According to r2SCAN, cubic Ga₂RuNi [Fm3̄m, no. 225] has a compression modulus of 201 GPa.